First-principles data

Q: What does r²SCAN, with independent particles give for 3R-CaGe2 (R-3m)?
A: The k_film(365 nm) is 2.97 and the real part of the film's complex refractive index at 365 nm is 2.75.

Task: estimate the r²SCAN, with independent particles result for Sc2MgZn3 (P4/mmm).
Answer: k_film(365 nm) 2.61 and real part of the film's complex refractive index at 365 nm 2.14